First-principles data

When Sc3Se4 [Cmmm] is calculated with phonons alone in r2SCAN, at 300 K, the electronic mean free path ℓ at T = 300 K from r²SCAN, with any spin–orbit coupling correction included is 9.2 nm and the phonon-limited electrical resistivity at 300 K (r2SCAN, including any spin-orbit correction) is 28.57 μΩ-cm.
We ran DFT-r2SCAN on TaW5Re [Fmm2] and found that its average DOS within approximately ±0.2 eV of the Fermi level is 0.548 states/eV per atom.
When CaPdTeO6 [P-31c] is calculated with DFT-r2SCAN, the cV(298 K) is 0.441 J/(g K).
When Mg4ZnTi15N20 [P4/m] is calculated with DFT-r2SCAN, the width of the transparency window above the lowest plasmon is 0.00 eV, the energy width of the hyperbolic regime is 0.00 eV, the chroma is 19, the L* colour parameter is 53, the CIELAB red–green component is -5 and the b* value is -19.
We ran r2SCAN with HSE06 band edges on substitutional Cu on the Zn site (Cu_Zn) in 6H-zinc sulfide [P63mc] (growth environment in which the defect forms most readily, lattice site 2b (1/3, 2/3, 0.83)) (remark: further charges may be stable) and found that its formation energy at the VBM for charge state 0 is 0.57 eV and its formation energy at the VBM for charge state -1 is 1.73 eV.
We ran DFT-HSE06 on the (111) surface of half-Heusler HfPdSn [F-43m] (ending in Sn over Pd, from the bulk band edges) and found that its surface ionization energy is 4.3 eV.
We ran DFT-r2SCAN on the (311) surface of ScW7Mo24 [Fm-3m] and found that its E_surf is 3.4 J/m2.
When a-Ta0.42Hf0.3Sr0.15Zr0.13O2.06 is calculated with r2SCAN+rVV10 (remark: a learned potential made the glass), the mass density (ρ) is 7.48 g/cm^3.
When the neutral Hf vacancy (V_Hf) (site 1 of 3) in Hf3TiNbN5 [R3m] (periodic cell with 40 atoms) is calculated with MS-PBEl, the average DOS within approximately ±0.4 eV of the Fermi level is 0.309 states/eV per atom.
We ran DFT-r2SCAN on Zr10AuBi6 [P-31m] and found that its bare Drude plasma energy is 2.29 eV, its lowest of the three principal unscreened plasma energies is 1.89 eV, its position of the lowest plasmon resonance is 16.51 eV, its solar absorptivity of the opaque material is 46 %, its visible light transmittance of a 10 nm film is 27 % and its hyperbolic window width is 0.00 eV.
We ran DFT-r2SCAN on Ti3Zn3N [Fd-3m] and found that its mean Bader charge on titanium atoms is 1.31 e, its mean Bader charge on zinc atoms is -0.67 e and its mean Bader charge on nitrogen atoms is -1.94 e.
We ran r2SCAN+U on Ca2MnGeO6 [P21/c] and found that its formation enthalpy is -2.6 eV/atom.
When Ru2Ag3Cu3 [C2/m] is calculated with vdW-DF2, the average DOS within approximately ±0.4 eV of the Fermi level is 0.748 states/eV per atom.
We ran DFT-r2SCAN on CsPb2MnBr8 [P-1] and found that its average spin moment per Mn atom including induced moments is 3.99 Bohr magnetons.
We ran DFT-PBEsol on La2MgGeO6 [P21/c] and found that its B0 is 150 GPa.
When Ra2YPuO6 [Fm-3m] is calculated with r2SCAN+U, the principal component of the electric field gradient at the radium site is 0.005 ×10²¹ V/m², the Ra quadrupolar asymmetry parameter ηQ is 0.00, the principal component of the electric field gradient at the yttrium site is 0.00 ×10²¹ V/m², the principal component of the electric field gradient at the oxygen site is 1.12 ×10²¹ V/m², the O quadrupolar asymmetry parameter ηQ is 0.00 and the magnitude of the O quadrupole coupling constant is 0.696 MHz.